DFT results

hexagonal Ru$_{3}$ZrB$_{2}$ [P6/mmm]
functional: r2SCAN
max. atomic-sphere spin moment m$_{s}$: 0.15 μ_B

RbKMnSe2S [C2/m]
functional: r2SCAN+rVV10
max. atomic-sphere spin moment m$_{s}$: 2.75 μ_B

orthorhombic Pt$_{4}$CeP$_{2}$ [Pnma]
functional: r2SCAN
max. atomic-sphere spin moment m$_{s}$: 0.87 μ_B
energy change from the most favourable altermagnetic order to the most favourable competing order: -0.3 meV per magnetic atom

BaSr7Mo8O24 [P2]
functional: r2SCAN+U
max. atomic-sphere spin moment m$_{s}$: 1.03 μ_B
average spin splitting within 1 eV below the valence band maximum: 0.010 eV
mean spin splitting ⟨ΔE$_{s}$⟩ of the empty bands (lowest 1 eV): 0.003 eV
energy change from the most favourable altermagnetic order to the most favourable competing order: 3.2 meV per magnetic atom

tetragonal In$_{3}$Pt$_{12}$Cr [P4/mmm]
functional: r2SCAN
max. atomic-sphere spin moment m$_{s}$: 2.98 μ_B

Cr3IrB3 [Cmcm]
functional: r2SCAN
max. atomic-sphere spin moment m$_{s}$: 2.08 μ_B
energy change from the most favourable altermagnetic order to the most favourable competing order: -70 meV per magnetic atom

monoclinic Cu$_{2}$AgTeO$_{6}$ [C2/c]
functional: r2SCAN+U
max. atomic-sphere spin moment m$_{s}$: 0.69 μ_B
energy change from the most favourable altermagnetic order to the most favourable competing order: -7.8 meV per magnetic atom

tetragonal AuCo$_{2}$Hf$_{3}$ [P4/mmm]
functional: r2SCAN
max. atomic-sphere spin moment m$_{s}$: 1.52 μ_B